crystal; symmetry; method; result
In2AlGaZn2O8; R3m; PBE; "volume of the conventional unit cell (hexagonal axes) 497.4 Å³; number of formula units Z 3"
CuPS3; P42/mnm; r2SCAN+D4; "volume of the conventional unit cell 408.3 Å³; number of atoms in the cell 20"